First-principles data

compound & symmetry & case & functional & result \\
\hline
Ce2GaNbN5 & Cmc21, orthorhombic & - & r²SCAN & electrons per atom (filled shells, Ce 5d) 1.5; band centre from the Fermi level (filled shells, Ce 5d) -3.75 eV; electrons per atom (filled shells, Ce 4f) 1.0; band centre from the Fermi level (filled shells, Ce 4f) -1.74 eV; electrons per atom (filled shells, Ga 4s) 0.7; band centre from the Fermi level (filled shells, Ga 4s) -8.52 eV \\
wurtzite BeSe & P63mc, hexagonal & electron carriers & HSE06 with spin–orbit coupling & highest power factor over relaxation time (with a coefficient of at least 100 microvolt per K, 300 K) 46 ×10¹⁰ W/(m K² s) \\
LaMgSnBi & Pmmm, orthorhombic & - & r2SCAN+rVV10 & plasma frequency 6.57 eV; rms Fermi velocity 9.32 ×10⁵ m/s; resistivity times mean free path 11.2 ×10⁻¹⁶ Ω m²; lowest plasma frequency 5.59 eV; highest plasma frequency 7.07 eV; resistivity times mean free path along best axis 10.1 ×10⁻¹⁶ Ω m² \\
Gd3AlTa4O12 & Pm, monoclinic & - & HSE & volume 12.3 Å³/atom \\